formula  space group  theory  remark  result
Zr9S2  I41/amd  r2SCAN  -  unit-cell volume 1851 Å³; number of formula units Z 8
HfSn2TiS8  C2/m  r2SCAN  -  unit-cell volume (24 atoms) 545.1 Å³
cubic BiK2Cs  Fm-3m  r2SCAN  -  unit-cell volume (Z = 4) 679.6 Å³; volume per atom 42.47 Å³
thortveitite (scandium disilicate)  -  PBE  -  unit-cell volume (22 atoms) 259.2 Å³
zircon-type LuVO4  I41/amd  PBE  -  unit-cell volume 315.0 Å³; number of atoms in the cell 24
UFeAs  Pnma  r2SCAN  -  unit-cell volume (Z = 4) 220.3 Å³
YCoZnAl2  I4mm  MACE-MPA-0 (machine-learned potential)  doubtful: it relaxed to a cell whose proportions differ from the given one's by over 8%  unit-cell volume 174.8 Å³; number of atoms in the cell 10; volume per atom 17.48 Å³
tetragonal Li2CsCl3  P-4m2  PET-OMAD-S (machine-learned potential)  -  unit-cell volume 146.9 Å³; number of atoms in the cell 6
4H-Cu  P63/mmc  MACE-MPA-0 (machine-learned potential)  -  unit-cell volume (4 atoms) 48.18 Å³
Ta2WMoN4  Amm2  PET-OMat-S (machine-learned potential)  -  unit-cell volume 169.9 Å³; number of formula units Z 2
monoclinic ReMo2S5Te  Cm  r²SCAN+D3(BJ)  -  unit-cell volume (18 atoms) 346.4 Å³
Ca3Sn2PbSe6  C2/m  PET-MAD-S 1.6 (machine-learned potential)  -  unit-cell volume (Z = 2) 653.7 Å³
cubic BaTiO3  Pm-3m  PET-MAD-S 1.6 (machine-learned potential)  -  unit-cell volume (5 atoms) 63.70 Å³
triclinic Co2MnCrO8H2  P1  r2SCAN  -  unit-cell volume 109.9 Å³; number of formula units Z 1
orthorhombic TaTi2Ge6  C222  HSE06  -  unit-cell volume 282.3 Å³; number of formula units Z 2
cubic Co4Mn8SiGe3  P-43m  PBEsol  -  unit-cell volume 177.8 Å³; number of formula units Z 1; volume per atom 11.11 Å³
monoclinic Co2TaB2  C2/m  r2SCAN  -  unit-cell volume 194.2 Å³; number of formula units Z 4
monoclinic SbTe2Se6  C2/m  r²SCAN+rVV10  -  unit-cell volume 492.7 Å³; number of formula units Z 2; volume per atom 27.37 Å³
orthorhombic ZnBa2I2Cl4  Fmm2  r²SCAN+rVV10  -  unit-cell volume 1150 Å³; number of formula units Z 4
Ti2Ta2Co5Ni  P4mm  PBEsol  -  unit-cell volume 126.6 Å³; number of atoms in the cell 10
hexagonal IrAuO2  P63/mmc  LDA+U  -  unit-cell volume (Z = 2) 101.9 Å³
CrCl2  I4/mmm  PBE  -  unit-cell volume (36 atoms) 1008 Å³
hexagonal MoV2Se6  P63/mmc  r²SCAN+rVV10  -  unit-cell volume 371.3 Å³; number of formula units Z 2
triclinic BiSmCaSrO6  P-1  r²SCAN+rVV10  -  unit-cell volume 293.2 Å³; number of atoms in the cell 20; volume per atom 14.66 Å³
trigonal Sn4InNi2Au  P-3m1  r2SCAN  -  unit-cell volume (Z = 1) 165.4 Å³
SrTeF6  C2/m  rev-vdW-DF2  -  unit-cell volume 369.4 Å³; number of atoms in the cell 16; volume per atom 23.09 Å³
MoO3  P6/mmm  PET-OMat-S (machine-learned potential)  -  unit-cell volume (4 atoms) 43.58 Å³
monoclinic NbMn3O8  Cc  r²SCAN+U  -  unit-cell volume (48 atoms) 538.1 Å³; volume per atom 11.21 Å³
rhombohedral ordered In0.4Ga0.6As0.6Sb0.4  R3m  SOGGA  -  unit-cell volume (hexagonal axes, 30 atoms) 808.8 Å³
Hf2MnPt9  P4/mmm  r2SCAN  -  unit-cell volume 188.8 Å³; number of atoms in the cell 12
Ti2TaPd  P4/mmm  r2SCAN  -  unit-cell volume (4 atoms) 65.60 Å³
RuNiSi2  Pmc21  PET-OMat-S (machine-learned potential)  -  unit-cell volume (Z = 2) 103.3 Å³